We ran r²SCAN on MnCu4In (F-43m) (remark: metallic, and in good metals electrons carry most of the heat) and found that its Pugh's ratio B/G is 2.49, its longitudinal sound velocity is 4.75 km s⁻¹, its sound velocity vT (shear mode) is 2.43 km s⁻¹, its average speed of sound is 2.72 km s⁻¹, its TD is 338 K and its minimal lattice thermal conductivity (k_min) is 0.93 W/(m·K). We ran r2SCAN0 on monoclinic Ba6SbB3S12 (P21/c) and found that its calculated direct band gap is 4.31 eV. When SnP3O9 (P-6c2) is calculated with HSE06, the size of the largest magnetic moment inside any tin atomic sphere is 0.22 μ_B. When tetragonal Mg2SnGeP4 (I-4) is calculated with DD-RSH-CAM with spin-orbit coupling, the calculated band gap is 2.40 eV.